Calculated properties

compound & space group & system & theory & result \\
\hline
CaBe2Ge2-type HoIr$_{2}$Si$_{2}$ & - & (100) surface, HoIr$_{2}$Si$_{2}$-terminated, with HoIr$_{2}$Si$_{2}$ beneath & r2SCAN meta-GGA & surface energy 1.89 J/m² \\
Hf4AuSiC2 & P-6m2 & - & r2SCAN meta-GGA & resistivity times mean free path along worst axis 35.5 ×10⁻¹⁶ Ω m² \\
Nb2Sn3Se10 & C2/m & on the lattice of Nb2Sn3S10 & optB88-vdW & density of states within about 0.4 eV of the Fermi level 0.342 states/eV per atom \\
Sr6Ge2ON & P21/c & - & r2SCAN+rVV10 & plasma frequency 2.11 eV; rms Fermi velocity 2.72 ×10⁵ m/s; resistivity times mean free path 34.5 ×10⁻¹⁶ Ω m²; lowest plasma frequency 2.07 eV; highest plasma frequency 2.17 eV; resistivity times mean free path along best axis 33.2 ×10⁻¹⁶ Ω m² \\
LaAsP$_{4}$ & P2$_{1}$/m & 300 K & r2SCAN meta-GGA & frequency below which heat is carried in 100 nm grains (50%) 63 cm-1; frequency below which heat is carried in 100 nm grains (90%) 141 cm-1 \\
GaSe(0001) (P6$_{3}$/mmc)/rhombohedral Al$_{2}$O$_{3}$(0001) stack & - & - & r2SCAN+rVV10 & work of separation 0.389 J/m²; shortest distance across 2.85 Å; interface dipole -0.476 eV \\
La4Ir2Sn & Cmcm & - & r2SCAN meta-GGA & interband ε2 (0.5 eV) 46; interband ε2 (0.75 eV) 22; interband ε2 (1 eV) 27; interband ε2 (1.25 eV) 25; interband ε2 (1.5 eV) 25; interband ε2 (2 eV) 16 \\
ZrZn$_{5}$ & Cmmm & - & r2SCAN meta-GGA & electrons per atom (filled shells, Zr 4d) 4.1; band centre from the Fermi level (filled shells, Zr 4d) -1.84 eV; electrons per atom (filled shells, Zn 3d) 10; band centre from the Fermi level (filled shells, Zn 3d) -7.47 eV \\
Pt$_{2}$SbTe$_{2}$ & P6$_{3}$/mmc & - & r2SCAN+rVV10 & volume 23.2 Å³ per atom \\
BaVF$_{6}$ & R$\bar{3}$m & - & PBEsol+SOC & largest spin moment on one atom 0.947 μB; largest orbital moment on one atom, in size 0.085 μB \\
SeF & P1 & - & r2SCAN+rVV10 & energy of formation -1.11 eV per atom \\
Rb$_{2}$AgPu$_{3}$O$_{12}$ & R$\bar{3}$m & - & r2SCAN meta-GGA & net moment 0.06 μB per atom \\
Ni2Cu2Zn3 & Cmmm & - & r2SCAN meta-GGA & electrons per atom (filled shells, Ni 3d) 9.1; band centre from the Fermi level (filled shells, Ni 3d) -1.64 eV; electrons per atom (filled shells, Cu 3d) 9.8; band centre from the Fermi level (filled shells, Cu 3d) -3.20 eV; electrons per atom (filled shells, Zn 3d) 10; band centre from the Fermi level (filled shells, Zn 3d) -7.55 eV \\
Mg$_{5}$NiAg & P4/mmm & - & r2SCAN meta-GGA & interband ε2 (0.5 eV) 55; interband ε2 (0.75 eV) 46; interband ε2 (1 eV) 22; interband ε2 (1.25 eV) 15; interband ε2 (1.5 eV) 14; interband ε2 (2 eV) 17 \\
CrCo2ZnN & P4/mmm & - & r2SCAN meta-GGA & energy of formation -0.11 eV per atom \\
Zr6Co2Zn & Immm & - & r2SCAN meta-GGA & nearest neighbours (Zr–Co) 2.49 Å; nearest neighbours (Zr–Zn) 2.79 Å \\
Mg$_{2}$PdPt$_{5}$ & Pbam & - & r2SCAN meta-GGA & states at the Fermi level per eV per atom of its element (Pd 4d) 0.95; states at the Fermi level per eV per atom of its element (Pt 5d) 1.03 \\
CsCuHfSe$_{2}$S & Cmcm & - & r2SCAN+rVV10 & field gradient Vzz (Se) 5.29 ×10²¹ V/m²; field gradient's asymmetry (Se) 0.64; field gradient Vzz (S) -2.30 ×10²¹ V/m²; field gradient's asymmetry (S) 0.83; quadrupole coupling size (S) 3.87 MHz; highest NQR line (S) 2.15 MHz \\
Li2Y2US6 & C2/m & - & r2SCAN meta-GGA & hole mass (at 12° from [101]) 24 m_e; hole mass (along b) 47 m_e \\
Ti3Mo2Pt & Cmmm & - & r2SCAN meta-GGA & states at the Fermi level 0.74 per eV per atom \\
Ta$_{6}$Cr$_{5}$Fe & Immm & - & r2SCAN meta-GGA & resistivity times mean free path along worst axis 11.1 ×10⁻¹⁶ Ω m²; spin polarisation of current -14 % \\
SrAg$_{3}$Pd$_{4}$O$_{12}$ & Im$\bar{3}$ & - & r2SCAN meta-GGA & site moments (Pd) 0.08 μB \\
damiaoite (PtIn$_{2}$) & - & point defect Vac$_\text{In}$ (q = 0), at the In-rich extreme & r2SCAN meta-GGA & defect formation energy 1.96 eV \\
tetragonal PdHg(101)/rhombohedral InF$_{3}$(01$\bar{1}$2) stack, coincidence cell 3 & - & - & r2SCAN+rVV10 & shortest distance across 2.27 Å; interface dipole -0.841 eV \\
Sr$_{3}$B$_{2}$S$_{6}$ & C2/c & - & r2SCAN meta-GGA & highest phonon frequency 888 cm-1; highest longitudinal phonon frequency at gamma 888 cm-1; mean phonon frequency 273 cm-1; Debye temperature of the mean phonon frequency 525 K; widest phonon gap 310 cm-1; zero point energy 50.9 meV/atom \\
YPdF$_{5}$ & P$\bar{1}$ & - & r2SCAN meta-GGA & strongest infrared line 503 cm-1; strongest infrared line's intensity 599 km/mol; total infrared intensity 2164 km/mol; highest polar longitudinal frequency 613 cm-1 \\
Zn$_{5}$HgSe$_{3}$Te$_{3}$ & P3m1 & under 1.5 GPa pressure & DFT (PBEsol) & hole mass (harmonic mean over directions) 0.159 m_e; median energy of the optical transitions 4.368 eV \\
Li$_{8}$SrCd$_{4}$ & I4/mmm & - & r2SCAN meta-GGA & reflectance (450 nm) 70 %; reflectance (550 nm) 77 %; reflectance (633 nm) 80 %; reflectance (650 nm) 80 % \\
β-lithium arsenate & - & n-type conduction & HSE06 + spin-orbit coupling & Seebeck coefficient at 300 K (doping 1e+18 per cm³) -422 μV/K; Seebeck coefficient at 300 K (doping 1e+19 per cm³) -230 μV/K; Seebeck coefficient at 300 K (doping 1e+20 per cm³) -78 μV/K \\
Ag2GaAlSe4 & I-4 & Si on Al's site, in the growth that favours it most & r2SCAN+rVV10 with HSE06 band edges & formation energy with Fermi level at valence band top (charge +1) -0.43 eV; formation energy with Fermi level at valence band top (charge 0) 1.43 eV; formation energy with Fermi level at valence band top (charge -1) 3.30 eV \\
Sr$_{3}$Ga$_{2}$O$_{6}$ & I4/mmm & - & DD-r2SCANH with spin-orbit coupling & calculated band gap 4.03 eV \\
Ta2Nb5 & C2/m & - & r2SCAN meta-GGA & calculated band gap with spin-orbit coupling 0.00 eV \\